DFT results

Formula, Symmetry, Case, Functional, "σ (uniaxial, tension positive) [GPa]"
NaAg2ScCl6, R-3, "+2% uniaxial strain along [1-100], other dimensions held", HSE06, 0.809